N18 Sc8 Ti9 Zn1 in P4/mmm, tetragonal / r2SCAN meta-GGA / unit-cell volume 369.7 Å³ / number of atoms in the cell 36
Cd1 Hg2 S1 Te3 Zn1 in Amm2, orthorhombic / r2SCAN meta-GGA / cell volume 497.2 Å³ / number of atoms in the cell 16
Hf1 O32 Se8 Te7 in P1, triclinic / r2SCANh / unit-cell volume 742.6 Å³ / number of atoms in the cell 48
Al2 Pt2 Rh1 in P-3m1, trigonal / SevenNet-l3i5 (machine-learned potential) / unit cell volume 78.08 Å³ / number of formula units Z 1 / volume per atom 15.62 Å³
In2 Mg1 Sb2 Sn2 in R-3m, rhombohedral / r2SCAN meta-GGA / conventional cell volume (hexagonal axes, 21 atoms) 665.3 Å³
Hf2Zr4Pb3C4 in P-6m2 / r2SCAN meta-GGA / unit-cell volume 230.1 Å³ / number of formula units Z 1
Mo3 V1 in Cmmm, orthorhombic / PET-OMAD-S (machine-learned potential) / unit cell volume 117.9 Å³ / number of atoms in the cell 8
Nb1 Sn2 in Fddd, orthorhombic / r2SCAN meta-GGA / unit cell volume (48 atoms) 1081 Å³